strained cells' levels (r²SCAN, without spin-orbit coupling) predicts that Li2CuSb in F-43m (temperature: 600, bands: hse06, carriers: holes, doping: 19) has a hole deformation potential of 1.8 eV. strained cells' levels (r²SCAN, without spin-orbit coupling) gives ordered Mg0.25Zn0.75Sb in P21 (temperature: 600, bands: hse06, carriers: holes, doping: 19) a hole deformation potential of 1.6 eV. strained cells' levels (r²SCAN, without spin-orbit coupling) gives MgGa2Te4 in I-4 a hole deformation potential of 1.2 eV.